## Al2 Au2 Ba1 in I4/mmm
r2SCAN results
CIELAB lightness L*: 82
color coordinate a*: 1
CIELAB b*: -1
chroma (C*_ab): 1

## Y3MgSc3Se8 in R-3m
r2SCAN results
CIELAB lightness L*: 34
color coordinate a*: 17
CIELAB b*: -18
chroma (C*_ab): 25

## Ag2 La1 Sc1 in P4/mmm
r2SCAN results
CIELAB lightness L*: 76
color coordinate a*: 3
CIELAB b*: -1
chroma (C*_ab): 3

## Er1 Ni10 Si2 in P4/nmm
r2SCAN results
CIELAB lightness L*: 82
color coordinate a*: 0.00
CIELAB b*: 1
chroma (C*_ab): 1

## Mg4RhGa in C2/c
r2SCAN results
CIELAB lightness L*: 87
color coordinate a*: 0.00
CIELAB b*: 4
chroma (C*_ab): 4

## P1 Sc1 Ta1 in Pnma
r2SCAN results
CIELAB lightness L*: 76
color coordinate a*: 1
CIELAB b*: 5
chroma (C*_ab): 5

## Ba2Pd2In in Fdd2
r2SCAN results
CIELAB lightness L*: 75
color coordinate a*: 3
CIELAB b*: 5
chroma (C*_ab): 6

## ScPt3Zn2 in P4/mmm
r2SCAN results
CIELAB lightness L*: 82
color coordinate a*: 0.00
CIELAB b*: 8
chroma (C*_ab): 8

## Nb2 Ni1 S2 Se4 in C2/m
r2SCAN+rVV10 results
CIELAB lightness L*: 67
color coordinate a*: -1
CIELAB b*: 2
chroma (C*_ab): 2

## Ge4 Y3 Zn2 in C2/m
r2SCAN results
CIELAB lightness L*: 77
color coordinate a*: 0.00
CIELAB b*: 1
chroma (C*_ab): 1

## N1 Nb1 in P6̄2m
r2SCAN results
CIELAB lightness L*: 73
color coordinate a*: -1
CIELAB b*: 1
chroma (C*_ab): 2

## CaMgIn4 in Immm
r2SCAN results
CIELAB lightness L*: 87
color coordinate a*: 0.00
CIELAB b*: -3
chroma (C*_ab): 3

## Ti4Fe3Cu in P4/mmm
r2SCAN results
CIELAB lightness L*: 76
color coordinate a*: 1
CIELAB b*: 2
chroma (C*_ab): 2

## Ag3 Ca1 Y1 in Cmcm
r2SCAN results
CIELAB lightness L*: 86
color coordinate a*: -1
CIELAB b*: 10
chroma (C*_ab): 10

## Ca1 Cu3 In2 in Cmcm
r2SCAN results
CIELAB lightness L*: 86
color coordinate a*: -2
CIELAB b*: 2
chroma (C*_ab): 3

## Ga4 Pr9 in I4/m
r2SCAN results
CIELAB lightness L*: 80
color coordinate a*: 0.00
CIELAB b*: 0.00
chroma (C*_ab): 0.00

## As2 Nb1 Ni7 in I4/mmm
r2SCAN results
CIELAB lightness L*: 82
color coordinate a*: 0.00
CIELAB b*: 4
chroma (C*_ab): 4

## IrZn5 in Cmmm
r2SCAN results
CIELAB lightness L*: 79
color coordinate a*: 1
CIELAB b*: 3
chroma (C*_ab): 4

## In1 Rh1 Zn2 in I4/mmm
r2SCAN results
CIELAB lightness L*: 75
color coordinate a*: -1
CIELAB b*: -2
chroma (C*_ab): 2

## Nd3 Ni2 Sn7 in Cmmm
r2SCAN results
CIELAB lightness L*: 80
color coordinate a*: 2
CIELAB b*: 0.00
chroma (C*_ab): 2

## PrPt3B in P4mm
r2SCAN results
CIELAB lightness L*: 81
color coordinate a*: 4
CIELAB b*: 3
chroma (C*_ab): 4

## Cu1 Pd3 Sb1 in P2₁/m
r2SCAN results
CIELAB lightness L*: 80
color coordinate a*: 0.00
CIELAB b*: 6
chroma (C*_ab): 6

## H1 La1 Ni1 Si1 in P4/nmm
r2SCAN results
CIELAB lightness L*: 73
color coordinate a*: 1
CIELAB b*: 8
chroma (C*_ab): 8

## La2Rh2Au3 in C2/m
r2SCAN results
CIELAB lightness L*: 76
color coordinate a*: -1
CIELAB b*: -1
chroma (C*_ab): 1

## Ca3 Pd7 Si4 in C2/m
r2SCAN results
CIELAB lightness L*: 79
color coordinate a*: -1
CIELAB b*: 4
chroma (C*_ab): 4

## Ag1 Pd3 Zn1 in C2/m
r2SCAN results
CIELAB lightness L*: 81
color coordinate a*: 0.00
CIELAB b*: 6
chroma (C*_ab): 6

## LaPd2Si in Cmcm
r2SCAN results
CIELAB lightness L*: 72
color coordinate a*: 4
CIELAB b*: -3
chroma (C*_ab): 4

## Ni2 Sr1 Zn1 in R3̄m
r2SCAN results
CIELAB lightness L*: 77
color coordinate a*: -2
CIELAB b*: -2
chroma (C*_ab): 3

## Ge2 La1 Sc1 in Pnma
r2SCAN results
CIELAB lightness L*: 71
color coordinate a*: 1
CIELAB b*: -3
chroma (C*_ab): 3

## Ag1 Cu6 in I4/mmm
r2SCAN results
CIELAB lightness L*: 86
color coordinate a*: 2
CIELAB b*: 7
chroma (C*_ab): 7

## full-Heusler ScNi₂Sn
r2SCAN results
CIELAB lightness L*: 72
color coordinate a*: 13
CIELAB b*: 7
chroma (C*_ab): 15

## Zr2CrCoIr2Al2 in P-4m2
r2SCAN results
CIELAB lightness L*: 73
color coordinate a*: 1
CIELAB b*: -2
chroma (C*_ab): 2